Calculated properties

orthorhombic Hg₃SeS₂ (Cmc2₁); r²SCAN+rVV10; G 12.8 GPa; modulus of elasticity 35.9 GPa; Poisson's ratio 0.40; ρ 7.72 g/cm3; modulus of hydrostatic compression 58.3 GPa; universal anisotropy factor AU 0.34
rhombohedral Li₂YScSe₂S₂ (R-3m); r2SCAN meta-GGA; G 32 GPa; modulus of elasticity 79 GPa
monoclinic Y₂Hf₂N₃ (C2/m); r2SCAN meta-GGA; G 114 GPa; modulus of elasticity 278 GPa; Poisson's ratio 0.22; ρ 9.03 g/cm3; modulus of hydrostatic compression 163 GPa; universal anisotropy factor AU 0.31
trigonal NaLiCdO₂ (P3m1); r2SCAN meta-GGA; G 27 GPa; modulus of elasticity 73 GPa
cubic MnNiZnGa (F-43m); r2SCAN meta-GGA; G 32.4 GPa; modulus of elasticity 90.0 GPa; Poisson's ratio 0.39; ρ 7.98 g/cm3; modulus of hydrostatic compression 133 GPa; universal anisotropy factor AU 47
orthorhombic Nb₂Pd₃S₈ (Pbam); r2SCAN meta-GGA; G 21.2 GPa; modulus of elasticity 50.7 GPa; Poisson's ratio 0.19; ρ 4.67 g/cm3; modulus of hydrostatic compression 23.3 GPa; universal anisotropy factor AU 2.2
tetragonal BaAg₆Si₂ (P4/mmm); r2SCAN meta-GGA; G 31.9 GPa; modulus of elasticity 84.5 GPa; Poisson's ratio 0.33; ρ 7.82 g/cm3; modulus of hydrostatic compression 80.3 GPa; universal anisotropy factor AU 1.2
monoclinic BS₂ (P2₁/c); r²SCAN+rVV10; G 10.9 GPa; modulus of elasticity 27.0 GPa; Poisson's ratio 0.25; ρ 2.04 g/cm3; modulus of hydrostatic compression 13.8 GPa; universal anisotropy factor AU 4.5 [measured: BS2 (phase not stated): density = 1.96 g/cm³]
monoclinic Ni₅Pt₂ (C2/m); r2SCAN meta-GGA; G 91 GPa; modulus of elasticity 240 GPa
orthorhombic W₃MnRh₄ (Pmm2); r2SCAN meta-GGA; G 121 GPa; modulus of elasticity 314 GPa
MgCuGa2 (Cmcm); r2SCAN meta-GGA; G 45.5 GPa; modulus of elasticity 116 GPa; Poisson's ratio 0.27; ρ 5.93 g/cm3; modulus of hydrostatic compression 84.7 GPa; universal anisotropy factor AU 0.70
tetragonal Sr₃GeO₅ (I4cm); r²SCAN+rVV10; G 55 GPa; modulus of elasticity 135 GPa
GaSe2 (P-1); r²SCAN+rVV10; G 13.2 GPa; modulus of elasticity 33.0 GPa; Poisson's ratio 0.25; ρ 4.73 g/cm3; modulus of hydrostatic compression 14.9 GPa; universal anisotropy factor AU 5.1
orthorhombic TlCuHfS₃ (Cmcm); r2SCAN meta-GGA; G 28.2 GPa; modulus of elasticity 70.7 GPa; Poisson's ratio 0.25; ρ 7.00 g/cm3; modulus of hydrostatic compression 44.4 GPa; universal anisotropy factor AU 1.7
orthorhombic La₂UN₄ (Pbam); r2SCAN meta-GGA; G 63.5 GPa; modulus of elasticity 167 GPa; Poisson's ratio 0.32; ρ 8.37 g/cm3; modulus of hydrostatic compression 153 GPa; universal anisotropy factor AU 0.65
orthorhombic Sc₄C₂S (Cmcm); r2SCAN meta-GGA; G 81 GPa; modulus of elasticity 199 GPa
orthorhombic MnFe(PO₄)₂ (Pmc2₁); r²SCAN+U; G 47 GPa; modulus of elasticity 111 GPa
trigonal Fe₂Al (P-3m1); r2SCAN meta-GGA; G 82.9 GPa; modulus of elasticity 211 GPa; Poisson's ratio 0.27; ρ 6.23 g/cm3; modulus of hydrostatic compression 155 GPa; universal anisotropy factor AU 2.9
IrSiS (P21); r2SCAN meta-GGA; G 111 GPa; modulus of elasticity 275 GPa; Poisson's ratio 0.24; ρ 8.84 g/cm3; modulus of hydrostatic compression 177 GPa; universal anisotropy factor AU 0.34
HfTa2Nb5 (P4/mmm); r2SCAN meta-GGA; G 27 GPa; modulus of elasticity 76 GPa
tetragonal La₂MnCo₃As₄ (P-4m2); r2SCAN meta-GGA; G 61.2 GPa; modulus of elasticity 152 GPa; Poisson's ratio 0.25; ρ 7.63 g/cm3; modulus of hydrostatic compression 99.6 GPa; universal anisotropy factor AU 0.12
monoclinic Fe₂Rh₄Ir₃ (C2/m); r2SCAN meta-GGA; G 147 GPa; modulus of elasticity 375 GPa; Poisson's ratio 0.27; ρ 14.9 g/cm3; modulus of hydrostatic compression 277 GPa; universal anisotropy factor AU 0.51
monoclinic Co₆NiCuB₄ (Pm); r2SCAN meta-GGA; G 125 GPa; modulus of elasticity 322 GPa
orthorhombic MoTc₂B (Cmcm); r2SCAN meta-GGA; G 167 GPa; modulus of elasticity 429 GPa
Mn2Pd4SnSb (R-3m); r2SCAN meta-GGA; G 26.5 GPa; modulus of elasticity 74.5 GPa; Poisson's ratio 0.41; ρ 9.77 g/cm3; modulus of hydrostatic compression 132 GPa; universal anisotropy factor AU 10
monoclinic Na₃CuTa₄O₁₂ (Pm); r2SCAN meta-GGA; G 91 GPa; modulus of elasticity 226 GPa
monoclinic Li(H₂SeO₃)(HSeO₃) (Pc); r2SCAN meta-GGA; G 21.2 GPa; modulus of elasticity 51.2 GPa; Poisson's ratio 0.21; ρ 3.38 g/cm3; modulus of hydrostatic compression 28.9 GPa; universal anisotropy factor AU 0.49 [measured: density = 3.391 g/cm³]
monoclinic CsAs₃O₈ (C2/c); r²SCAN+rVV10; G 29 GPa; modulus of elasticity 77 GPa
LaMnFeSi2 (I-4m2); r2SCAN meta-GGA; G 72.1 GPa; modulus of elasticity 172 GPa; Poisson's ratio 0.19; ρ 5.74 g/cm3; modulus of hydrostatic compression 91.8 GPa; universal anisotropy factor AU 0.29
monoclinic C₁₁H₁₇NO₂ (P2₁); r²SCAN+rVV10; G 8.7 GPa; modulus of elasticity 22.1 GPa; Poisson's ratio 0.27; ρ 1.29 g/cm3; modulus of hydrostatic compression 15.1 GPa; universal anisotropy factor AU 1.4
monoclinic Ba₃Si₂As₄ (C2/c); r²SCAN+rVV10; G 26 GPa; modulus of elasticity 64 GPa
orthorhombic WCoSi (Pnma); r2SCAN meta-GGA; G 134 GPa; modulus of elasticity 346 GPa; Poisson's ratio 0.29; ρ 12.1 g/cm3; modulus of hydrostatic compression 274 GPa; universal anisotropy factor AU 0.42